Simulation summary

compound; symmetry; theory; magnetic moment [μB per formula unit]
LiSnN; P63mc; HSE06+D3; 0.00